Simulation summary

Q: What does r2SCAN, for the best-conducting or the mean polarisation give for Cu2 Pr1 Sn2 (P4/nmm, tetragonal) (remark: above a zero of ε1 at 1.56 eV that is too damped to count)?
A: The ħω_p of the lowest plasmon (most conductive polarisation or polarisation average) is 13.30 eV.

Task: estimate the r²SCAN result for Ag1 La1 Pb2 (P4/mmm, tetragonal).
Answer: rigidity modulus 25 GPa and Young's modulus 66 GPa

Task: estimate the r2SCAN+D3 result for tetragonal scheelite BiVO₄.
Answer: high-frequency dielectric constant 6.50

Task: estimate the HSE06 with spin–orbit coupling result for the InAs/InP₁₋ₓSbₓ (x = 0.1875) heterojunction on a (001) InAs substrate.
Answer: band offset CBM(second layer) − CBM(first layer) 0.390 eV, band offset VBM(first layer) − VBM(second layer) 0.006 eV, theoretical band gap of the first layer 0.300 eV and theoretical band gap of the second layer 0.696 eV

Task: estimate the r²SCAN result for Bi1 F2 O3 Ru1 (C2/c, monoclinic).
Answer: largest site-resolved magnetic moment 1.35 μ_B, magnetization 0.00 T and magnetic energy difference ΔE = E_other − EFM (lowest-energy other order) -174 meV per magnetic atom

Task: estimate the r²SCAN result for Cu2 Na2 Te4 Zr1 (C2/m, monoclinic).
Answer: E_f -0.78 eV atom⁻¹

Q: What does r²SCAN give for Mo1 Ru1 Zr2 (P4/mmm, tetragonal)?
A: The absorptive part of the interband relative permittivity at 0.5 eV is 82, the absorptive part of the interband relative permittivity at 0.75 eV is 32, the absorptive part of the interband relative permittivity at 1 eV is 21, the absorptive part of the interband relative permittivity at 1.25 eV is 18, the absorptive part of the interband relative permittivity at 1.5 eV is 22 and the absorptive part of the interband relative permittivity at 2 eV is 20.

Task: estimate the r2SCAN+rVV10 result for BeSnSb2 (I-42d) (at 300 K).
Answer: median mean free path Λ of thermal energy carriers 660 nm, median speed of heat-carrying phonons 2.1 km s⁻¹ and τ_median of heat-conducting phonons 260 ps

Q: What does HSE give for tin at the titanium position in melt-quenched amorphous Ti₀.₃₃₃₃O₀.₆₆₆₇ (remark: this method missed its lab check; a learned potential made the glass; only 2 of 6 sites gave a value)?
A: The σ of the vertical level E − EV over sites, q = -2 → -1 is 0.55 eV.

Task: estimate the r²SCAN result for Ge2 Mn1 Ru1 Sr1 (I4̄m2, tetragonal).
Answer: average Bader volume of Sr 18.0 Å^3, average Bader volume of Mn 13.6 Å^3, average Bader volume of Ru 21.0 Å^3 and average Bader volume of Ge 21.9 Å^3

Task: estimate the r2SCAN+rVV10 result for Al2 Cs3 P3 (P2₁/m, monoclinic).
Answer: theoretical minimum vertical gap between the valence and conduction bands 1.52 eV

Q: What does HSE give for F6 Rb3 Sb1 (R3, rhombohedral) ((0001) biaxial strain, ε = -2%)?
A: The theoretical VBM–CBM gap is 5.60 eV.

Task: estimate the r2SCAN+rVV10 shifted to the HSE06 gap result for Br6 Ho1 Mg1 Rb1 (P3̄1c, trigonal).
Answer: long-wavelength refractive index 1.74, high-frequency dielectric constant 3.02, 589 nm refractive index 1.77, Δn (long-wavelength limit) 0.016, birefringence Δn at 589 nm 0.018 and Abbe number 33

Q: What does r2SCAN+rVV10 give for Al1 In1 O5 Sn1 (Pbam, orthorhombic)?
A: The net spin moment is 0.00 Bohr magnetons per atom.

Q: What does r²SCAN give for Co4 Rh1 Zr1 (F4̄3m, cubic)?
A: The stiffness coefficient c11 is 303 GPa, the stiffness coefficient c12 is 152 GPa and the stiffness coefficient c44 is 76.9 GPa.

Task: estimate the r2SCAN+rVV10 result for C14H15NO2S (P-1).
Answer: hull distance 182 meV per atom, cohesion energy 4.89 eV atom⁻¹ and density ρ 1.41 g/cm³